Calculated properties

crystal; space group; method; result
Mg2 P1 Pd8; P4/mmm, no. 123; DFT-r2SCAN; "electrons per atom (filled shells, Pd 4d) 9.4; band centre from the Fermi level (filled shells, Pd 4d) -2.72 eV; electrons per atom (filled shells, P 3p) 3.4; band centre from the Fermi level (filled shells, P 3p) -5.31 eV"
C14H8N2O4; Pc; r2SCAN+rVV10; "electrons per atom (filled shells, C 2p) 2.7; band centre from the valence band top (filled shells, C 2p) -4.83 eV; electrons per atom (filled shells, H 1s) 0.7; band centre from the valence band top (filled shells, H 1s) -5.60 eV; electrons per atom (filled shells, O 2p) 4.5; band centre from the valence band top (filled shells, O 2p) -3.53 eV"
Ag1 Au1 Ba5; P21/m, no. 11; DFT-r2SCAN; "electrons per atom (filled shells, Ba 5p) 6.0; band centre from the Fermi level (filled shells, Ba 5p) -14.63 eV; electrons per atom (filled shells, Ag 4d) 9.9; band centre from the Fermi level (filled shells, Ag 4d) -4.89 eV; electrons per atom (filled shells, Au 5d) 9.8; band centre from the Fermi level (filled shells, Au 5d) -4.72 eV"
Zr3CdH; Pm-3m; DFT-r2SCAN; "electrons per atom (filled shells, Zr 4d) 3.3; band centre from the Fermi level (filled shells, Zr 4d) -1.38 eV; electrons per atom (filled shells, Cd 4d) 9.9; band centre from the Fermi level (filled shells, Cd 4d) -8.50 eV; electrons per atom (filled shells, H 1s) 1.1; band centre from the Fermi level (filled shells, H 1s) -6.55 eV"
Ag3 Au2 In2; C2/m, no. 12; DFT-r2SCAN; "electrons per atom (filled shells, In 5p) 2.3; band centre from the Fermi level (filled shells, In 5p) -3.95 eV"
B6 Cr1 O18 Sc1 Sr6; R-3, no. 148; r2SCAN+U; "electrons per atom (filled shells, O 2p) 5.1; band centre from the valence band top (filled shells, O 2p) -2.92 eV"
ordered Mg0.5Cd0.5Se; P3m1, no. 156; r2SCAN+rVV10; "electrons per atom (filled shells, Cd 4d) 10; band centre from the valence band top (filled shells, Cd 4d) -7.92 eV; electrons per atom (filled shells, Se 4p) 5.3; band centre from the valence band top (filled shells, Se 4p) -1.88 eV"
Ba2CaMnN4; Pbca; DFT-r2SCAN; "electrons per atom (filled shells, Ba 5p) 5.9; band centre from the Fermi level (filled shells, Ba 5p) -13.11 eV; electrons per atom (filled shells, Mn 3d) 5.0; band centre from the Fermi level (filled shells, Mn 3d) -4.51 eV; electrons per atom (filled shells, N 2p) 4.3; band centre from the Fermi level (filled shells, N 2p) -3.12 eV"